{"compound": "chalcopyrite BeSiAs2", "system": "(1 1 0)-oriented surface", "method": "DFT-r2SCAN", "surface IP [eV]": 5.45}
{"compound": "LiCo2SbSe4", "space_group": "I-42m, #121", "method": "DFT-r2SCAN", "atomic volume [Å³ per atom]": 22.2}
{"compound": "C12H10N2", "space_group": "Pc, #7", "method": "r²SCAN+rVV10", "electron band mass [m₀]": 1.40}
{"compound": "Na4TlF5", "space_group": "C2/m, #12", "method": "DFT-r2SCAN", "Tl-site Vzz [×10²¹ V/m²]": -7.37, "(Vxx − Vyy)/Vzz at the Tl site": 0.28}